First-principles data

PET-OMat-S (machine-learned potential) run on MnAg2Sn (Fm-3m) finished: volume of the unit cell (16 atoms) = 299.2 Å³, volume per atom = 18.70 Å³
PBEsol run on InAuPdSn (P3m1) finished: unit cell volume = 83.20 Å³, number of formula units Z = 1
r2SCAN run on EuTa7O19 (P6322) finished: cell volume (Z = 2) = 672.8 Å³
r2SCAN run on Zr4PtAl (I422) finished: conventional cell volume = 245.8 Å³, number of formula units Z = 2